{"compound": "potassium iron oxide (KFeO₂)", "space_group": "No. 61", "method": "PBE+U", "remark": "in its own antiferromagnetic order", "total spin moment per formula unit [μB]": 0.00}
{"compound": "Na4Zn3V3O12Cl", "space_group": "P63", "method": "r2SCAN", "total spin moment per formula unit [μB]": 0.00}
{"compound": "titanium chromium boride (Ti₅CrB₉)", "space_group": "No. 63", "method": "r2SCAN", "total spin moment per formula unit [μB]": 0.00}
{"compound": "CoPtNi2", "space_group": "P2/m", "method": "PBE", "remark": "another spin order may be lower", "total spin moment per formula unit [μB]": 3.42}
{"compound": "barium yttrium iron oxide (BaYFe₂O₅)", "space_group": "No. 51", "method": "r²SCAN+U", "total spin moment per formula unit [μB]": 0.00}
{"compound": "holmium iron boride (Ho₃FeB₇)", "space_group": "No. 63", "method": "r2SCAN", "remark": "4f moments left out; the magnetic order is undecided", "total spin moment per formula unit [μB]": 0.54}
{"compound": "cobalt aluminum silicide (Co₄AlSi₃)", "space_group": "No. 146", "method": "r2SCAN", "remark": "the magnetic order is undecided", "total spin moment per formula unit [μB]": 0.00}
{"compound": "Cr₂Ga₂Se₃S₃", "space_group": "No. 8", "method": "r2SCAN", "remark": "another spin order may be lower", "total spin moment per formula unit [μB]": 6.0}
{"compound": "Zr4Fe6Ge7", "space_group": "Im-3m", "method": "PBEsol", "remark": "the magnetic order is undecided", "total spin moment per formula unit [μB]": 1.76}
{"compound": "CaCd(CO3)2", "space_group": "R-3", "method": "r2SCAN", "total spin moment per formula unit [μB]": 0.00}
{"compound": "cesium thallium fluoride (Cs₂TlF₅)", "space_group": "No. 63", "method": "r2SCAN", "total spin moment per formula unit [μB]": 0.00}
{"compound": "KRh₂GeO₆", "space_group": "No. 11", "method": "r2SCAN", "remark": "the magnetic order is undecided", "total spin moment per formula unit [μB]": 0.00}